Simulation summary

CaF2 [I41/amd] | DFT-r2SCAN | unit cell volume 216.1 Å³ | number of atoms in the cell 12
CaCu5-type SrCu5 [P6/mmm] | PET-OMat-S (machine-learned potential) | conventional cell volume (Z = 1) 96.47 Å³
Al3 Co1 Ni2 [P4/mmm] | PET-OMAD-S (machine-learned potential) | unit cell volume (Z = 1) 69.47 Å³
Li2 Mg1 Si1 Te4 [I4̄] | r2SCAN+rVV10 | conventional cell volume (16 atoms) 485.1 Å³ | volume per atom 30.32 Å³
Al6 Y2 Zn1 [C2/m] | DFT-r2SCAN | unit cell volume 342.9 Å³ | number of atoms in the cell 18
Cs4In4Po3Te [Cm] | PET-MAD-S 1.6 (machine-learned potential) | volume of the conventional unit cell 1058 Å³ | number of formula units Z 2
PbSi3 [C2/m] | DFT-r2SCAN | conventional cell volume (Z = 4) 389.4 Å³
scacchite (manganese(II) chloride) | HSE06+D3 (remark: D3 may have made this false) | cell volume (hexagonal axes, 9 atoms) 199.3 Å³ | volume per atom 22.15 Å³